DFT results

Task: estimate the r2SCAN+rVV10 result for Mg2Cr2S5 [Pmm2] (remark: the magnetic order is undecided).
Answer: magnetic moment per atom 0.7 μB/atom

Q: What does r2SCAN+U+rVV10 give for Sr2CuCl6 [P21/c]?
A: The magnetic moment per atom is 0.1 μB/atom.

Q: What does DFT-r2SCAN give for V2Pt [Cmcm]?
A: The magnetic moment per atom is 0.0 μB/atom.

Q: What does r2SCAN+rVV10 give for CeMoO4Cl [Pc] (remark: in its own antiferromagnetic order)?
A: The magnetic moment per atom is 0.0 μB/atom.

Q: What does DFT-r2SCAN give for CuO [P42/mmc]?
A: The magnetic moment per atom is 0.0 μB/atom.

Task: estimate the DFT-r2SCAN result for WRh2Zn [Fm-3m] (remark: the magnetic order is undecided).
Answer: magnetic moment per atom 0.3 μB/atom

Q: What does DFT-r2SCAN give for CsMnTiS3 [P-1]?
A: The magnetic moment per atom is 0.0 μB/atom.

Task: estimate the r2SCAN+U result for NiFePa2O8 [I-4].
Answer: magnetic moment per atom 0.2 μB/atom